Computed values

Compound	Space group	Case	Method	Remark	Result
Ga7Al8SiSb16	P1	-	HSEsol	-	density ρ 4.88 g cm⁻³; energy above the lowest-energy combination of other phases 44 meV atom⁻¹
CsOH·2H2O	Pca21	potassium substituting for cesium, Wyckoff position 4a (0.15, 0.4, 0.39)	r²SCAN with HSE06 band edges	-	N_unpaired (q = +1) 1; N_unpaired (q = 0) 0.00
HoD3-type TmH3	-	CB electrons	HSE06	-	Seebeck coefficient S at T = 600 K and doping concentration 1e+18 cm⁻³ -6 uV/K; Seebeck coefficient S at T = 600 K and doping concentration 1e+19 cm⁻³ -158 uV/K; Seebeck coefficient S at T = 600 K and doping concentration 1e+20 cm⁻³ -103 uV/K
Ca2SiSe4	Pnma	silicon self-interstitial	r²SCAN+rVV10 with HSE06 band edges	-	emission bandwidth at 300 K for electron capture by a center of charge +2 0.34 eV
CuHg2GaTe4	I-42m	-	r²SCAN+rVV10	-	dν/dP of the highest-wavenumber mode 6.7 cm-1/GPa; Grüneisen constant of the highest-frequency vibration 1.71; lowest mode Grüneisen parameter γi, excluding modes below 50 cm-1 -0.6; bulk modulus of elasticity 49 GPa
HfSi2(010)/HfO2(010) [Pbca] junction	-	-	r²SCAN+rVV10	-	minimum distance across the interface d_min 2.03 Å; dipole-induced potential shift at the interface 0.39 eV
Sc2Bi4O9	C2/m	-	HSE12s	-	calculated energy gap 1.72 eV
LiCa7Ge3H3	Pnma	cobalt substituting for lithium	r²SCAN with HSE06 band edges	further charges may be stable	emission bandwidth at 300 K for electron capture by a center of charge +1 0.44 eV
pyrochlore Pr2Ru2O7	-	-	r²SCAN	may be too low, without LO-TO splitting	phonon cutoff frequency 634 cm⁻¹
KSrBP2O8	Cc	-	r²SCAN	-	ΔEf -2.74 eV per atom
V2O3	C2/c	start: r²SCAN	spin-polarised G0W0 from r²SCAN (with PBEsol+U's spin-orbit coupling added)	-	CBM spin splitting (G0W0+SOC, r²SCAN starting point) 0.00 eV; position of the lowest empty d state relative to the CBM from r²SCAN-based G₀W₀ with spin-orbit coupling 0.00 eV
Zr2B	R-3m	-	r²SCAN	-	density ρ 6.28 g cm⁻³; energy above the lowest-energy combination of other phases 32 meV atom⁻¹; E_coh 6.36 eV per atom; Fermi-level density of states 0.53 per eV per atom